DFT results

| Compound | Space group | Functional | Wavenumber of the lowest-lying optical phonon at the Brillouin zone centre (negative if imaginary) [cm^-1] |
|---|---|---|---|
| SrPtZnAl2 | No. 107 | DFT-PBEsol | 91.68 |
| Sn2GeSi5 | Cmm2 | GFN1-xTB (tight binding) | 50.77 |